Simulation summary

Compound; Space group; Functional; Result
V2SrO6; C2/m; PET-MAD-S 1.6 (machine-learned potential); volume of the unit cell (Z = 2) 235.6 Å³
ZrTiO4; I-4m2; SG4; cell volume V (12 atoms) 153.3 Å³